Simulation summary

Compound, Space group, Case, Method, ε(0), expt.
CdSc2SeTe3, P1, -, r²SCAN, 10, -
YSc3O6, R-3, -, r²SCAN+D3(BJ)-ATM, 16, -
KTlGe2H6, Pm, -, PBEsol, 15, -
CsMgPO4, P2_1/c, -, r²SCAN, 7, -
ZnS, R3m, at the lattice parameters of ZnSe, r²SCAN, 11, "ZnS (sphalerite, F-43m): static permittivity 8.32 (single crystal, clamped (constant strain))"
Y4Ti3O12, P-1, -, r²SCAN, 18, -
CsRbAgSb, Ama2, +1.5% biaxial strain in the (001) plane, r²SCAN, 11, -
YAl7N8, Cm, -, r²SCAN, 9, -